First-principles data

1. V6CrCo in Pm-3: r²SCAN average interband ε₂ between 800 and 2500 nm 68
2. MgPd7Si2 in #139: r²SCAN average interband ε₂ between 800 and 2500 nm 45
3. Mg2Pd3Cu in #123: r²SCAN average interband ε₂ between 800 and 2500 nm 35
4. CeBi2O4Te in #123: r2SCAN+U average interband ε₂ between 800 and 2500 nm 3.2